DFT results

HSE06 hybrid DFT run on Hg2Cd3S5 [R3m] finished: volume of the unit cell (hexagonal axes) = 770.6 Å³, number of formula units Z = 3
PET-OMat-S (machine-learned potential) run on HfGeSi4N8 [P1] finished: volume of the unit cell (14 atoms) = 152.7 Å³, volume per atom = 10.91 Å³
DFT (PBEsol) run on Ni5SnSe2 [I4/mmm] finished: unit-cell volume (Z = 2) = 240.0 Å³
r2SCAN meta-GGA run on K2SrCd2S4 [C2/m] finished: cell volume (Z = 2) = 498.0 Å³
SevenNet-0 (machine-learned potential) run on Ni4SiGe3 [Pm] finished: volume of the conventional unit cell (8 atoms) = 106.1 Å³, volume per atom = 13.26 Å³
r2SCAN+rVV10 run on Cs2TlWBr6 [Fm-3m] finished: volume of the conventional unit cell = 1459 Å³, number of atoms in the cell = 40, volume per atom = 36.48 Å³
MACE-MPA-0 (machine-learned potential) run on SrCaTe4 [P4/nbm] finished: unit cell volume = 406.6 Å³, number of formula units Z = 2
PET-MAD-S 1.6 (machine-learned potential) run on TiZr2Si2 [P4/mbm] finished: unit cell volume (10 atoms) = 177.2 Å³
PET-OMat-S (machine-learned potential) run on MgHg2Zn2S5 [C2221] finished: cell volume V = 933.2 Å³, number of atoms in the cell = 40
HSE06 hybrid DFT run on Hg2Mg2STe2Se [Amm2] finished: unit cell volume = 480.6 Å³, number of formula units Z = 2
r2SCAN meta-GGA run on Ti11CuP8 [Pbam] finished: unit cell volume = 595.2 Å³, number of formula units Z = 2, volume per atom = 14.88 Å³
r2SCAN+rVV10 run on BiCrBPTe6 [R3] finished: conventional cell volume (hexagonal axes) = 869.4 Å³, number of formula units Z = 3